First-principles data

When platinum chromium tantalum oxide (PtCrTaO6) (P42nm, tetragonal) is calculated with r2SCAN+U, the linear pressure coefficient of E_g is 1.2 meV/GPa, the theoretical volume deformation potential of the band gap a_V is -0.28 eV, the theoretical dE_g^dir/d ln V is -0.11 eV, the logarithmic derivative of the magnetic moment with respect to volume is 0.24 and the bulk modulus under hydrostatic loading is 244 GPa.
We ran DFT (r2SCAN) on thallium samarium tungsten oxide (TlSmW2O8) (C2/c, monoclinic) (remark: 4f levels left out) and found that its linear pressure coefficient of E_g is -58.9 meV/GPa, its theoretical volume deformation potential of the band gap a_V is 5.97 eV, its theoretical dE_g^dir/d ln V is 5.60 eV and its bulk modulus under hydrostatic loading is 101 GPa.
When strontium gallium tin oxide (SrGa2SnO6) (R-3, rhombohedral) is calculated with DFT (r2SCAN), the linear pressure coefficient of E_g is 53.3 meV/GPa, the theoretical volume deformation potential of the band gap a_V is -5.76 eV, the theoretical dE_g^dir/d ln V is -5.46 eV and the bulk modulus under hydrostatic loading is 108 GPa.
We ran r2SCAN+rVV10 on MgSe2O6F2 (P-3, trigonal) and found that its linear pressure coefficient of E_g is 15.2 meV/GPa, its theoretical volume deformation potential of the band gap a_V is -0.34 eV, its theoretical dE_g^dir/d ln V is -0.08 eV and its bulk modulus under hydrostatic loading is 22.4 GPa.
When barium gallium nitride (Ba3GaN3) (P63/m, hexagonal) is calculated with DFT (r2SCAN), the linear pressure coefficient of E_g is 5.0 meV/GPa, the theoretical volume deformation potential of the band gap a_V is -0.22 eV, the theoretical dE_g^dir/d ln V is -0.44 eV and the bulk modulus under hydrostatic loading is 43.2 GPa.
We ran DFT (r2SCAN) on samarium copper antimonide (Sm3Cu3Sb4) (I-43d, cubic) (remark: 4f levels left out) and found that its linear pressure coefficient of E_g is -1.3 meV/GPa, its theoretical volume deformation potential of the band gap a_V is 0.11 eV, its theoretical dE_g^dir/d ln V is -0.70 eV and its bulk modulus under hydrostatic loading is 80.7 GPa.
When strontium ruthenium oxide (Sr2RuO5) (Pnma, orthorhombic) is calculated with DFT (r2SCAN), the linear pressure coefficient of E_g is -4.5 meV/GPa, the theoretical volume deformation potential of the band gap a_V is 0.44 eV, the theoretical dE_g^dir/d ln V is 0.33 eV, the logarithmic derivative of the magnetic moment with respect to volume is 0.19 and the bulk modulus under hydrostatic loading is 99.0 GPa.
When calcium tantalum oxide (Ca4Ta6O19) (I23, cubic) is calculated with DFT (r2SCAN), the linear pressure coefficient of E_g is 7.3 meV/GPa, the theoretical volume deformation potential of the band gap a_V is -0.75 eV, the theoretical dE_g^dir/d ln V is -0.75 eV and the bulk modulus under hydrostatic loading is 103 GPa.
We ran r2SCAN+rVV10 on lead telluride (PbTe) (Cmcm, orthorhombic) and found that its linear pressure coefficient of E_g is -82.2 meV/GPa, its theoretical volume deformation potential of the band gap a_V is 2.40 eV, its theoretical dE_g^dir/d ln V is 2.77 eV and its bulk modulus under hydrostatic loading is 29.1 GPa. Experiment gives PbTe (6-coordinated, Fm-3m) a bulk modulus of 38.9 GPa. Experiment gives PbTe (Fm-3m) a pressure slope of the gap of -70 meV/GPa.
When Er3O2F5 (Pnma, orthorhombic) is calculated with DFT (r2SCAN) (remark: 4f levels left out), the linear pressure coefficient of E_g is 44.5 meV/GPa, the theoretical volume deformation potential of the band gap a_V is -5.35 eV, the theoretical dE_g^dir/d ln V is -5.35 eV and the bulk modulus under hydrostatic loading is 120 GPa.
When barium strontium titanium oxide (BaSr3Ti4O12) (I4mm, tetragonal) is calculated with DFT (r2SCAN), the linear pressure coefficient of E_g is 5.3 meV/GPa, the theoretical volume deformation potential of the band gap a_V is -0.77 eV and the bulk modulus under hydrostatic loading is 146 GPa.
When cubic RuO4 is calculated with r2SCAN+rVV10, the linear pressure coefficient of E_g is -81.9 meV/GPa, the theoretical volume deformation potential of the band gap a_V is 1.40 eV, the theoretical dE_g^dir/d ln V is 1.40 eV and the bulk modulus under hydrostatic loading is 17.1 GPa.
When Ba3CaLa2Cu6O13 (Cm, monoclinic) is calculated with DFT (r2SCAN), the linear pressure coefficient of E_g is -13.8 meV/GPa, the theoretical volume deformation potential of the band gap a_V is 1.33 eV, the theoretical dE_g^dir/d ln V is 6.74 eV, the logarithmic derivative of the magnetic moment with respect to volume is 1.34 and the bulk modulus under hydrostatic loading is 97.0 GPa.
We ran r2SCAN+U on magnesium gallium vanadium oxide (MgGaVO4) (P4122, tetragonal) and found that its linear pressure coefficient of E_g is -4.1 meV/GPa, its theoretical volume deformation potential of the band gap a_V is 0.79 eV, its theoretical dE_g^dir/d ln V is 0.54 eV, its logarithmic derivative of the magnetic moment with respect to volume is 0.21 and its bulk modulus under hydrostatic loading is 193 GPa.
We ran r2SCAN+U on nickel gallium molybdenum oxide (NiGa2MoO6) (C2/c, monoclinic) and found that its linear pressure coefficient of E_g is 0.5 meV/GPa, its theoretical volume deformation potential of the band gap a_V is -0.09 eV, its theoretical dE_g^dir/d ln V is -0.15 eV, its logarithmic derivative of the magnetic moment with respect to volume is 0.17 and its bulk modulus under hydrostatic loading is 179 GPa.
We ran DFT (r2SCAN) on K7BaY2B15O30 (R32, rhombohedral) and found that its linear pressure coefficient of E_g is 35.5 meV/GPa, its theoretical volume deformation potential of the band gap a_V is -1.95 eV, its theoretical dE_g^dir/d ln V is -1.82 eV and its bulk modulus under hydrostatic loading is 54.8 GPa.
When gallium niobium fluoride (GaNbF6) (P312, trigonal) is calculated with DFT (r2SCAN), the linear pressure coefficient of E_g is -312 meV/GPa, the theoretical volume deformation potential of the band gap a_V is 2.86 eV, the theoretical dE_g^dir/d ln V is 2.45 eV and the bulk modulus under hydrostatic loading is 9.2 GPa.
When niobium manganese phosphide (NbMn2P12) (C2/c, monoclinic) is calculated with DFT (r2SCAN), the linear pressure coefficient of E_g is -16.7 meV/GPa, the theoretical volume deformation potential of the band gap a_V is 2.33 eV, the theoretical dE_g^dir/d ln V is 1.66 eV, the logarithmic derivative of the magnetic moment with respect to volume is 4.64 and the bulk modulus under hydrostatic loading is 139 GPa.
We ran DFT (r2SCAN) on Ag2ZrSe2S (C2/m, monoclinic) and found that its linear pressure coefficient of E_g is -47.2 meV/GPa, its theoretical volume deformation potential of the band gap a_V is 1.66 eV, its theoretical dE_g^dir/d ln V is 1.60 eV and its bulk modulus under hydrostatic loading is 35.2 GPa.
We ran DFT (r2SCAN) on BaSeO4 (P21/c, monoclinic) and found that its linear pressure coefficient of E_g is 43.3 meV/GPa, its theoretical volume deformation potential of the band gap a_V is -2.21 eV, its theoretical dE_g^dir/d ln V is -2.74 eV and its bulk modulus under hydrostatic loading is 51.2 GPa.
We ran DFT (r2SCAN) on lithium zinc oxide (Li6ZnO4) (P42/nmc, tetragonal) and found that its linear pressure coefficient of E_g is 52.5 meV/GPa, its theoretical volume deformation potential of the band gap a_V is -4.99 eV, its theoretical dE_g^dir/d ln V is -4.99 eV and its bulk modulus under hydrostatic loading is 95.0 GPa.
We ran DFT (r2SCAN) on Li3BS3 (Pnma, orthorhombic) and found that its linear pressure coefficient of E_g is -34.7 meV/GPa, its theoretical volume deformation potential of the band gap a_V is 0.97 eV, its theoretical dE_g^dir/d ln V is 1.17 eV and its bulk modulus under hydrostatic loading is 28.1 GPa.
We ran DFT (r2SCAN) on Pr3Si6N11 (P4bm) (remark: 4f levels left out) and found that its linear pressure coefficient of E_g is 2.1 meV/GPa, its theoretical volume deformation potential of the band gap a_V is -0.35 eV, its theoretical dE_g^dir/d ln V is -0.35 eV and its bulk modulus under hydrostatic loading is 162 GPa.
We ran r2SCAN+rVV10 on C18H10N4O4Zn (P-1) and found that its linear pressure coefficient of E_g is 14.3 meV/GPa, its theoretical volume deformation potential of the band gap a_V is -0.29 eV, its theoretical dE_g^dir/d ln V is -0.80 eV and its bulk modulus under hydrostatic loading is 20.3 GPa.
When Ca3Cu2O4Cl2 (I4/mmm, tetragonal) is calculated with DFT (r2SCAN), the linear pressure coefficient of E_g is -2.3 meV/GPa, the theoretical volume deformation potential of the band gap a_V is 0.11 eV, the theoretical dE_g^dir/d ln V is 0.19 eV, the logarithmic derivative of the magnetic moment with respect to volume is 0.12 and the bulk modulus under hydrostatic loading is 48.5 GPa.
When AgCuP2O6 (C2/c, monoclinic) is calculated with DFT (r2SCAN), the linear pressure coefficient of E_g is -190 meV/GPa, the theoretical volume deformation potential of the band gap a_V is 4.52 eV, the theoretical dE_g^dir/d ln V is 4.97 eV and the bulk modulus under hydrostatic loading is 23.8 GPa.
When BaFeTeO6 (P312, trigonal) is calculated with r2SCAN+U, the linear pressure coefficient of E_g is 7.3 meV/GPa, the theoretical volume deformation potential of the band gap a_V is -0.65 eV, the theoretical dE_g^dir/d ln V is -0.70 eV, the logarithmic derivative of the magnetic moment with respect to volume is 0.19 and the bulk modulus under hydrostatic loading is 88.8 GPa.
When CaBiCrO5 (P21/c) is calculated with r2SCAN+U, the linear pressure coefficient of E_g is -3.6 meV/GPa, the theoretical volume deformation potential of the band gap a_V is 0.19 eV, the theoretical dE_g^dir/d ln V is -0.08 eV, the logarithmic derivative of the magnetic moment with respect to volume is 0.13 and the bulk modulus under hydrostatic loading is 54.1 GPa.
When Na(C2H5O2N)(NO3) (Cc, monoclinic) is calculated with DFT (r2SCAN), the linear pressure coefficient of E_g is 15.6 meV/GPa, the theoretical volume deformation potential of the band gap a_V is -0.34 eV, the theoretical dE_g^dir/d ln V is -0.38 eV and the bulk modulus under hydrostatic loading is 22.0 GPa.
When barium lanthanum gallium sulfide (Ba2LaGaS5) (Cmc21, orthorhombic) is calculated with r2SCAN+rVV10, the linear pressure coefficient of E_g is -31.0 meV/GPa, the theoretical volume deformation potential of the band gap a_V is 1.35 eV, the theoretical dE_g^dir/d ln V is 1.35 eV and the bulk modulus under hydrostatic loading is 43.5 GPa.
When BaZn3(BO3)2F2 (P-3) is calculated with DFT (r2SCAN), the linear pressure coefficient of E_g is 58.1 meV/GPa, the theoretical volume deformation potential of the band gap a_V is -4.58 eV, the theoretical dE_g^dir/d ln V is -3.56 eV and the bulk modulus under hydrostatic loading is 78.8 GPa.
When Ba2AgCuSe2F2 (P-4m2, tetragonal) is calculated with DFT (r2SCAN), the linear pressure coefficient of E_g is 66.5 meV/GPa, the theoretical volume deformation potential of the band gap a_V is -3.68 eV, the theoretical dE_g^dir/d ln V is -3.68 eV and the bulk modulus under hydrostatic loading is 55.3 GPa.